Task: estimate the r²SCAN result for Co1 Mg1 Zn12 (space group C2/m).
Answer: formation energy relative to the convex hull 35 meV per atom, energy of cohesion 1.76 eV atom⁻¹, Fermi-level density of states 0.24 per eV per atom, bare linear specific-heat coefficient γ_b 8.0 mJ/(mol K²) and theoretical density 7.23 g/cm^3

Task: estimate the r2SCAN+rVV10 result for Br4 Na1 Te1 (space group Cccm).
Answer: formation energy relative to the convex hull 47 meV per atom, energy of cohesion 2.40 eV atom⁻¹, Fermi-level density of states 0.12 per eV per atom, bare linear specific-heat coefficient γ_b 1.74 mJ/(mol K²), theoretical density 4.15 g/cm^3 and E_form (SOC) -0.802 eV atom⁻¹

Q: What does PBEsol+DMFT give for C1 Ga1 Mo2 (space group P-6m2)?
A: The electronic specific heat coefficient is 6.164 mJ/(mol K²).

Q: What does GGA-PBEsol give for infinite-layer SrCuO2 (space group P4/mmm)?
A: The lowest q = 0 optical phonon frequency ν_opt (minus sign if imaginary) is 147.1 cm⁻¹, the directionally averaged linear coefficient of thermal expansion (CTE) at 300 K is 13.22 ppm/°C, the Grüneisen parameter at 300 K is 1.663, the molar heat capacity at constant pressure and 300 K is 89.04 J/(mol K) and the entropy S at T = 298.15 K is 98.32 J/(mol K).

Task: estimate the PBEsol+DMFT result for Cu1 Ni3 Pt4 (space group P4/mmm).
Answer: electronic specific heat coefficient 52.360 mJ/(mol K²)

Task: estimate the r²SCAN result for Ni3Sn with 4/18 of the Ni sublattice occupied by Zn and 1/6 of the Sn sublattice by Bi (remark: it fails the test of stability).
Answer: relative volume of formation -15.0 %, enthalpy of formation -0.1008 eV/atom and formation energy relative to competing phases 0.12 eV/atom

Q: What does PBEsol+DMFT give for the (010) Co1 P1 Ti1 surface (space group Pnma) (thickness t = 5.3 Å)?
A: The electronic specific heat coefficient is 7.257 mJ/(mol K²).

Task: estimate the PBEsol+DMFT result for C2 P2 Ti3 V1 (space group P3m1).
Answer: electronic specific heat coefficient 10.440 mJ/(mol K²)

Q: What does r²SCAN give for Al5 Cu1 Ir1 La1 (space group Imm2)?
A: The formation energy relative to the convex hull is 25 meV per atom, the energy of cohesion is 4.77 eV atom⁻¹, the Fermi-level density of states is 0.31 per eV per atom, the bare linear specific-heat coefficient γ_b is 5.92 mJ/(mol K²), the theoretical density is 6.10 g/cm^3 and the E_form (SOC) is -0.650 eV atom⁻¹.

Q: What does PBEsol+DMFT give for C1 N2 Nb3 (space group Amm2)?
A: The electronic specific heat coefficient is 3.438 mJ/(mol K²).

Q: What does PBEsol+DMFT give for 1T-MoS2 (space group P-3m1) (under an applied pressure of 2 GPa)?
A: The electronic specific heat coefficient is 2.991 mJ/(mol K²).

Task: estimate the r2SCAN+U result for Ca1 Mn1 O6 Sb1 (space group P-31c).
Answer: formation energy relative to the convex hull 130 meV per atom, Fermi-level density of states 0.58 per eV per atom, bare linear specific-heat coefficient γ_b 12.24 mJ/(mol K²), theoretical density 4.62 g/cm^3 and E_form (SOC) -1.981 eV atom⁻¹

Q: What does r²SCAN give for Rh3 Sc2 Ti1 (space group Cmmm)?
A: The formation energy relative to the convex hull is 24 meV per atom, the energy of cohesion is 5.81 eV atom⁻¹, the Fermi-level density of states is 0.73 per eV per atom, the bare linear specific-heat coefficient γ_b is 10.38 mJ/(mol K²) and the theoretical density is 7.73 g/cm^3.

Q: What does r²SCAN give for Ge1 La1 Rh1 (space group P2_1/c)?
A: The formation energy relative to the convex hull is 116 meV per atom, the energy of cohesion is 5.29 eV atom⁻¹, the Fermi-level density of states is 0.73 per eV per atom, the bare linear specific-heat coefficient γ_b is 5.16 mJ/(mol K²) and the theoretical density is 7.90 g/cm^3.

Q: What does r²SCAN give for Ba5Mg2Zn (space group Pbam)?
A: The formation energy relative to the convex hull is 44 meV per atom, the energy of cohesion is 1.93 eV atom⁻¹, the Fermi-level density of states is 0.96 per eV per atom, the bare linear specific-heat coefficient γ_b is 18.00 mJ/(mol K²) and the theoretical density is 3.72 g/cm^3.

Task: estimate the r²SCAN result for Cu1 Ga2 Zr1 (space group Cmcm).
Answer: formation energy relative to the convex hull 43 meV per atom, energy of cohesion 4.27 eV atom⁻¹, Fermi-level density of states 0.44 per eV per atom, bare linear specific-heat coefficient γ_b 4.12 mJ/(mol K²) and theoretical density 7.66 g/cm^3

Q: What does r²SCAN give for In1 Pd2 Sr2 (space group C2/c)?
A: The isochoric heat capacity C_V at T = 50 K is 66.5 J/(mol K), the isochoric heat capacity C_V at T = 100 K is 104.0 J/(mol K), the isochoric heat capacity C_V at T = 200 K is 119.0 J/(mol K), the isochoric heat capacity C_V at T = 298 K is 122.0 J/(mol K), the isochoric heat capacity C_V at T = 600 K is 124.0 J/(mol K) and the isochoric heat capacity C_V at T = 1000 K is 124.5 J/(mol K).

Task: estimate the PBEsol+DMFT result for the (010) surface of PtNiGe2 (space group P21/m) (5.4 Å film).
Answer: electronic specific heat coefficient 6.160 mJ/(mol K²)

Task: estimate the r²SCAN result for P1 S1 Sc1 (space group P4/nmm).
Answer: formation energy relative to the convex hull 45 meV per atom, energy of cohesion 5.01 eV atom⁻¹, Fermi-level density of states 0.09 per eV per atom, bare linear specific-heat coefficient γ_b 0.63 mJ/(mol K²) and theoretical density 3.59 g/cm^3

Q: What does PBEsol+DMFT give for Ga1 Ti1 Zn1 (space group P6_3/mmc)?
A: The electronic specific heat coefficient is 3.969 mJ/(mol K²).

Task: estimate the r2SCAN+rVV10 result for As1 F1 Ra1 (space group Cmcm).
Answer: formation energy relative to the convex hull 0.0 meV per atom, energy of cohesion 4.40 eV atom⁻¹, Fermi-level density of states 0.18 per eV per atom, bare linear specific-heat coefficient γ_b 1.29 mJ/(mol K²), theoretical density 7.01 g/cm^3 and E_form (SOC) -2.528 eV atom⁻¹

Q: What does r²SCAN give for Ga4 Ir2 Sc1 Y1 (space group Amm2)?
A: The formation energy relative to the convex hull is 50 meV per atom, the energy of cohesion is 5.02 eV atom⁻¹, the Fermi-level density of states is 0.58 per eV per atom, the bare linear specific-heat coefficient γ_b is 10.96 mJ/(mol K²), the theoretical density is 9.47 g/cm^3 and the E_form (SOC) is -0.801 eV atom⁻¹.

Task: estimate the r²SCAN result for O9 Y1 Zr4 (space group P1).
Answer: isochoric heat capacity C_V at T = 50 K 31 J/(mol K), isochoric heat capacity C_V at T = 100 K 101 J/(mol K), isochoric heat capacity C_V at T = 200 K 214 J/(mol K), isochoric heat capacity C_V at T = 298 K 272 J/(mol K), isochoric heat capacity C_V at T = 600 K 326 J/(mol K) and isochoric heat capacity C_V at T = 1000 K 340 J/(mol K)

Q: What does PBEsol+DMFT give for the (100) Hf2 N3 Ti1 surface (space group P2_1/m) (thickness t = 5.4 Å)?
A: The electronic specific heat coefficient is 4.320 mJ/(mol K²).

Q: What does PBEsol+DMFT give for the (110) N2 V1 Zr2 surface (space group C2/m) (thickness t = 4.1 Å)?
A: The electronic specific heat coefficient is 10.165 mJ/(mol K²).

Q: What does r²SCAN give for SrMo2(PO4)3 (space group R-3c)?
A: The formation energy relative to the convex hull is 10 meV per atom, the energy of cohesion is 5.61 eV atom⁻¹, the Fermi-level density of states is 0.32 per eV per atom, the bare linear specific-heat coefficient γ_b is 13.5 mJ/(mol K²) and the theoretical density is 3.74 g/cm^3.

Q: What does r2SCAN+rVV10 give for Ta2Sb2S7 (space group Imm2)?
A: The phonon entropy S_ph(50 K) is 38 J/(mol K), the phonon entropy S_ph(100 K) is 107 J/(mol K), the phonon entropy S_ph(200 K) is 231 J/(mol K), the phonon entropy S_ph(298 K) is 324 J/(mol K), the phonon entropy S_ph(600 K) is 505 J/(mol K) and the phonon entropy S_ph(1000 K) is 642 J/(mol K).

Task: estimate the r²SCAN result for B5 Ir6 Y1 (space group C2/m).
Answer: formation energy relative to the convex hull 27 meV per atom, energy of cohesion 7.00 eV atom⁻¹, Fermi-level density of states 0.23 per eV per atom, bare linear specific-heat coefficient γ_b 6.6 mJ/(mol K²), theoretical density 14.03 g/cm^3 and E_form (SOC) -0.490 eV atom⁻¹

Q: What does PBEsol+DMFT give for Fe2 Mo1 Ta4 W1 (space group P4/mmm) (2/2 superlattice)?
A: The electronic specific heat coefficient is 25.656 mJ/(mol K²).

Task: estimate the r²SCAN result for Ir1 Ni3 (space group C2/m).
Answer: formation energy relative to the convex hull 20 meV per atom, energy of cohesion 5.26 eV atom⁻¹, Fermi-level density of states 1.02 per eV per atom, bare linear specific-heat coefficient γ_b 9.60 mJ/(mol K²), theoretical density 13.12 g/cm^3 and E_form (SOC) 0.001 eV atom⁻¹

Q: What does r²SCAN give for K3AgCu2F9 (space group P-3m1)?
A: The formation energy relative to the convex hull is 14 meV per atom, the energy of cohesion is 3.69 eV atom⁻¹, the Fermi-level density of states is 0.05 per eV per atom, the bare linear specific-heat coefficient γ_b is 1.8 mJ/(mol K²) and the theoretical density is 4.14 g/cm^3.

Task: estimate the r2SCAN+U result for Cr1 O6 Sc2 V1 (space group R3).
Answer: isochoric heat capacity C_V at T = 50 K 11 J/(mol K), isochoric heat capacity C_V at T = 100 K 54 J/(mol K), isochoric heat capacity C_V at T = 200 K 140 J/(mol K), isochoric heat capacity C_V at T = 298 K 186 J/(mol K), isochoric heat capacity C_V at T = 600 K 231 J/(mol K) and isochoric heat capacity C_V at T = 1000 K 242 J/(mol K)